Computed values

Calculations on hole carriers in GaRhRuTi (F4̄3m, no. 216) with r2SCAN with spin–orbit coupling (remark: The undoped crystal's own electrons and holes change the coefficient by 10 μV/K or more up to 10²⁰ per cm³ at 300 K, up to 10²⁰ at 600 K and up to 10²⁰ at 900 K, and the second set's often at heavier doping and lower temperature too. Those values, of which some even have their sign reversed, hang on the overlap, and on giving electrons and holes the same relaxation time. HSE06 gives these bands a gap of 0.09 eV) yield a Seebeck coefficient at 900 K (doping 1e+18 per cm³) of -9 μV/K, a Seebeck coefficient at 900 K (doping 1e+19 per cm³) of -7 μV/K, a Seebeck coefficient at 900 K (doping 1e+20 per cm³) of 7 μV/K and a Seebeck coefficient at 900 K (doping 1e+21 per cm³) of 56 μV/K.

With DFT-r2SCAN, we obtain for Fe₃Ba₃N₅ (P1̄, no. 2) an elastic constant (C44) of 48.2 GPa, an elastic constant (C55) of 33.0 GPa, an elastic constant (C66) of 27.5 GPa, an elastic constant (C14) of -5.3 GPa, an elastic constant (C15) of 4.5 GPa and an elastic constant (C16) of 9.0 GPa.

With DFT-r2SCAN, we obtain for Ca3SeO6 (R-3) (at 600 K) a cubic forces at classical thermal displacements percent of harmonic of 17, a four phonon percent of heat carrying phonons scattering of 6 and a tunnelling percent of conductivity of 14.

With DFT-r2SCAN, we obtain for IrMo₃Ti₄ (Pmmm, no. 47) a width of hyperbolic range of 0.00 eV and a mean interband ε2 from 800 to 2500 nm of 38.

Calculations on a BiTlTi₆(221) slab (Pm3̄, no. 200) with DFT-r2SCAN yield a surface energy of 1.65 J/m2.

With derived from the RPA on formation and cohesion (on r2SCAN's orbitals), we obtain for orthorhombic calcium hafnium oxide (Pnma, no. 62) a formation energy per O atom by the RPA of -6.08 eV.

Calculations on a chromium atom occupying a titanium lattice site in orthorhombic perovskite barium metatitanate (1 out of 8) with DFT-HSE06 yield a substitution energy of 4.55 eV.

Calculations on TaNi2Si2 (I4/mmm) with DFT-PBEsol yield a lowest optical phonon at the zone centre (negative if imaginary) of 135.7 cm⁻¹.

With PET-OMAD-S (machine-learned potential), we obtain for RuSbAs (P2₁/c, no. 14) a shear modulus (Hill average) of 50.01 GPa, a Young's modulus (Hill average) of 131.3 GPa, a Poisson's ratio (Hill average) of 0.312, a longitudinal speed of sound in a polycrystal of 4.646 km/s, a transverse speed of sound in a polycrystal of 2.426 km/s and an elastic Debye temperature of 300.8 K.

With r2SCAN+D3(BJ), we obtain for Ca₂AsPS₆ (R3, no. 146) (ε_biax = -0.5% in the (0001) plane) a lowest optical phonon at the zone centre (negative if imaginary) of 40.36 cm⁻¹.

With HISS+SOC, we obtain for YLaCN₂O₂ (P3m1, no. 156) (at p = 15 GPa) a calculated band gap of 5.75 eV.

Calculations on TiZrSrBaN₄ (P4mm, no. 99) with DFT-r2SCAN yield a calculated band gap of 1.13 eV.

With PET-MAD-S 1.6+D3(BJ) (machine-learned potential), we obtain for Hg₃Cd₂ZnTe₆ (P3m1, no. 156) a bulk modulus of 42 GPa.

With DFT-r2SCAN, we obtain for AuPd₃Ca₂As₄ (P4̄m2, no. 115) an electrons per atom (filled shells, As 4p) of 3.9 and a band centre from the Fermi level (filled shells, As 4p) of -3.77 eV.

With DFT-r2SCAN, we obtain for AgInB₂F₈ (P3̄, no. 147) a formation energy of -2.60 eV/atom.

Calculations on CuSeO3·2H2O (P212121) with DFT-r2SCAN yield an elastic constant (C11) of 65.0 GPa, an elastic constant (C12) of 47.2 GPa, an elastic constant (C13) of 41.3 GPa, an elastic constant (C22) of 81.7 GPa, an elastic constant (C23) of 35.1 GPa and an elastic constant (C33) of 53.2 GPa.

Calculations on TlCrBrCl2 (P4/mmm) with r2SCAN+U+rVV10 yield a permittivity at 633 nm (ε1) of 2.3 and a permittivity at 633 nm (ε2) of 0.21.

With mBJ, we obtain for GaInBa₂O₅ (Cm, no. 8) (+1% (001) biaxial strain, out-of-plane dimension fixed) a hole mass (harmonic mean over directions) of 3.944 m_e.

With DFT-r2SCAN, we obtain for AuAgLa₂ (Pmn2₁, no. 31) a mean Bader charge (La) of 1.37 e, a mean Bader charge (Ag) of -1.13 e and a mean Bader charge (Au) of -1.61 e.

Calculations on non-crystalline La₀.₄₆Hf₀.₃₈Si₀.₁₆OxNy (N/(N+O) = 0.06) with r2SCAN+rVV10 (remark: a learned potential made the glass) yield a density of 6.85 g/cm³.

With r2SCAN shifted to the HSE06 gap, we obtain for caesium dihydrogen arsenate (CsH₂AsO₄) (Fdd2, no. 43) a refractive index at 589 nm (along a) of 1.58, a refractive index at 589 nm (along b) of 1.61 and a refractive index at 589 nm (along c) of 1.57. As measured, CsH2AsO4 (I-42d) has a refractive index of 1.55 (single crystal, at 1064 nm, in the basal plane, 293 K) and a refractive index of 1.57 (single crystal, at 347 nm, along c, 293 K).

Calculations on hole carriers in AlCuTeS (Cc, no. 9) with HSE06 with spin–orbit coupling yield a highest power factor over relaxation time (300 K) of 15 ×10¹⁰ W/(m K² s), a highest power factor over relaxation time (600 K) of 35 ×10¹⁰ W/(m K² s) and a highest power factor over relaxation time (900 K) of 50 ×10¹⁰ W/(m K² s).

With r2SCAN+rVV10, we obtain for Tl₄SeIF (P2₁/m, no. 11) a nearest neighbours (Tl–F) of 2.45 Å, a nearest neighbours (Tl–Se) of 2.94 Å and a nearest neighbours (Tl–I) of 3.48 Å.

With r2SCAN with the coupling to phonons, we obtain for Ho₃N₂ (P3̄m1, no. 164) a Sommerfeld coefficient γ in r2SCAN, with any correction for spin-orbit coupling of 3.91 mJ/(mol K²).

With r2SCAN+rVV10, we obtain for Sb₂O₅C (Cm, no. 8) an elastic constant (C44) of 15.2 GPa, an elastic constant (C55) of 20.3 GPa, an elastic constant (C66) of 27.9 GPa, an elastic constant (C15) of 2.5 GPa, an elastic constant (C25) of -2.2 GPa and an elastic constant (C35) of 11.3 GPa.

Calculations on Cu₃Pt₁₂Mn (P4/mmm, no. 123) with DFT-r2SCAN yield a magnetisation of 0.24 T and a spin polarisation at Fermi level of 3 %.

With r2SCAN+rVV10, we obtain for MoO(AsF6)F3 (P21/c) an electron mass (along c) of 24 m_e and an electron mass (along b) of 31 m_e.

Calculations on W₂CaO₆ (P1, no. 1) with r2SCAN+U (remark: metallic, and in good metals electrons carry most of the heat) yield a bulk over shear modulus of 1.88, a longitudinal sound speed of 6.16 km/s, a transverse sound speed of 3.43 km/s, a mean sound speed of 3.82 km/s, a Debye temperature of 489 K and a minimum lattice thermal conductivity of 1.3 W/(m K).

With DFT-r2SCAN, we obtain for AuAlS2 (R-3m) (at 600 K) a frequency below which heat is carried in 100 nm grains (50%) of 104 cm-1 and a frequency below which heat is carried in 100 nm grains (90%) of 244 cm-1.

Calculations on non-crystalline As₀.₄Te₀.₄Ge₀.₂ with r2SCAN+rVV10 (remark: a learned potential made the glass) yield a density of 5.18 g/cm³.

With r2SCAN+rVV10, we obtain for the Fd3̄m NdMg₂ (100)/Fm3̄m PbSe (100) interface a shortest distance across of 2.65 Å.

With DFT-HSE06, we obtain for SnZnHf₄ (P4/nmm, no. 129) (2/2 SL) a calculated band gap of 0.00 eV.